r2SCAN+U run on Ni2Rh2O5 in C2/m finished: net magnetization = 0.0 μB/atom
PBEsol run on MnRuNiGa in F4̄3m finished: net magnetization = 1.0 μB/atom
r2SCAN run on Y₄Co in Fdd2 finished: net magnetization = 0.2 μB/atom
PBEsol+SOC run on MnRuBi₄ in P2/m (remark: not the ground state) finished: net magnetization = 0.4 μB/atom
HSE06 run on VIn₃O₆ in R3, magnetic ordering: ferromagnetic finished: net magnetization = 0.2 μB/atom
r2SCAN+rVV10 run on Sc₅Hf₆B₁₀C₆ in P3̄m1 finished: net magnetization = 0.0 μB/atom
r2SCAN+rVV10 run on NaCuS₂ in P2₁/c finished: net magnetization = 0.0 μB/atom
r2SCAN+rVV10 run on KTlS3 in Cmc21 finished: net magnetization = 0.0 μB/atom